First-principles data

| crystal | space group | system | theory | remark | result |
|---|---|---|---|---|---|
| Ge₂Os | C2/m | - | r2SCAN meta-GGA | - | sunlight absorbed by an opaque piece 55 %; daylight through a 10 nm film 25 %; width of hyperbolic range 0.00 eV; mean interband ε2 from 800 to 2500 nm 7.1 |
| C₂SiV₄ | Cmcm | (001) facet, terminated by V over C | r2SCAN meta-GGA | - | work function 3.35 eV |
| AgAuMgSc | F4̄3m | - | r2SCAN meta-GGA | metallic, and in good metals electrons carry most of the heat | bulk over shear modulus 2.58; longitudinal sound speed 4.13 km/s; transverse sound speed 2.09 km/s; mean sound speed 2.34 km/s; Debye temperature 263 K; minimum lattice thermal conductivity 0.66 W/(m K) |
| Ba5SrIn3 | P63/mcm | - | r2SCAN meta-GGA | - | permittivity at 633 nm (ε1) -3.2; permittivity at 633 nm (ε2) 12 |